DFT results

Q: What does DFT (r2SCAN) give for Mg4Nb2O9 (P-3c1)?
A: The computed direct band gap is 4.16 eV.

Q: What does DFT (r2SCAN) give for Ru2TiGe (Fm-3m)?
A: The computed direct band gap is 0.39 eV.

Task: estimate the hybrid DFT (HSE06) result for Ag$_{2}$BiIO$_{6}$ (C2/m, #12).
Answer: computed direct band gap 2.45 eV

Q: What does DFT (r2SCAN) give for double perovskite NaGdMgWO$_{6}$?
A: The computed direct band gap is 3.99 eV and the computed band gap including spin-orbit coupling is 3.80 eV.

Task: estimate the GW (G0W0@r2SCAN) result for Pb$_{3}$ZrTi$_{2}$O$_{9}$ (lead zirconium titanium oxide) (Pmm2, #25).
Answer: computed direct band gap 4.02 eV, spectral weight of the quasiparticle peak at the VBM 0.77, computed band gap including spin-orbit coupling 3.70 eV and computed E$_{g}$^dir (with SOC) 3.99 eV

Q: What does r2SCAN+rVV10 give for CH3LaO7S (P43)?
A: The computed direct band gap is 4.99 eV.

Q: What does hybrid DFT (HSE06) give for KMnAs$_{2}$O$_{7}$ (P$\bar{1}$, #2)?
A: The computed direct band gap is 3.33 eV.

Q: What does hybrid DFT (HSE06) give for CsUPo$_{2}$ (P6$_{3}$/mmc, #194)?
A: The computed direct band gap is 1.24 eV.

Task: estimate the hybrid DFT (HSE06) result for NdOBr (neodymium oxide bromide) (P4/nmm, #129) (remark: 4f levels left out).
Answer: computed direct band gap 5.62 eV and computed band gap including spin-orbit coupling 5.47 eV

Task: estimate the hybrid DFT (HSE06) result for C11H14O5 (P21).
Answer: computed direct band gap 4.67 eV and computed band gap including spin-orbit coupling 4.67 eV

Task: estimate the hybrid DFT (HSE06) result for Hg(PF$_{6}$)I (P1, #1).
Answer: computed direct band gap 3.08 eV, computed band gap including spin-orbit coupling 2.73 eV and computed E$_{g}$^dir (with SOC) 2.97 eV

Task: estimate the hybrid DFT (HSE06) result for KIn$_{2}$CrCl$_{6}$ (potassium indium chromium chloride) (P2$_{1}$/c, #14).
Answer: computed direct band gap 2.43 eV

Task: estimate the hybrid DFT (HSE06) result for Y$_{5}$ScN$_{6}$ (yttrium scandium nitride) (C2/m, #12).
Answer: computed direct band gap 1.56 eV, ρ$_{calc}$ 5.66 g/cm3 and E$_{hull}$ (compound itself excluded from the hull) 35 meV per atom

Q: What does hybrid DFT (HSE06) give for ordered In$_{2}$Se$_{2.5}$S$_{0.5}$ (C2/m, #12)?
A: The computed direct band gap is 0.53 eV, the computed band gap including spin-orbit coupling is 0.30 eV and the computed E$_{g}$^dir (with SOC) is 0.48 eV.

Task: estimate the hybrid DFT (HSE06) result for Ca$_{3}$MgTe$_{4}$ (calcium magnesium telluride) (P4/mmm, #123).
Answer: computed direct band gap 2.24 eV, computed band gap including spin-orbit coupling 1.78 eV and computed E$_{g}$^dir (with SOC) 1.93 eV

Q: What does hybrid DFT (HSE06) give for CdBeSe$_{2}$ (cadmium beryllium selenide) (Pna2$_{1}$, #33)?
A: The computed direct band gap is 2.82 eV.